DFT results

formula	space group	case	theory	remark	result
SrZn$_3$Te$_4$	I$\bar{4}$2m	(1 0 1) surface	r2SCAN meta-GGA	-	surface energy 0.28 J/m^2
MgZr$_2$Al$_3$	R$\bar{3}$m	-	r2SCAN meta-GGA	-	mean Bader charge on magnesium atoms 1.50 e; mean Bader charge on zirconium atoms 0.82 e; mean Bader charge on aluminum atoms -1.04 e
Cd3Te2Se	Cc	Se on Cd's site, site 4a at 0.0 0.24 0.52	DD-RSH-CAM	further charges may be stable	(2+/+) double donor level above the valence band 0.19 eV; (2+/+) double donor level below the conduction band 1.68 eV; (+/0) donor level above the valence band 0.43 eV; (+/0) donor level below the conduction band 1.44 eV; (0/2-) transition level above the valence band 1.57 eV; (0/2-) transition level below the conduction band 0.31 eV
Sn$_4$SbSe$_3$	I4/mmm	-	r²SCAN+rVV10	-	modulus of elasticity in shear 24.5 GPa; Young's modulus 64.0 GPa; Poisson's ratio ν 0.31; ρ$_{calc}$ 6.36 g/cm3; modulus of hydrostatic compression 55.4 GPa; universal elastic anisotropy (A$_U$) 2.0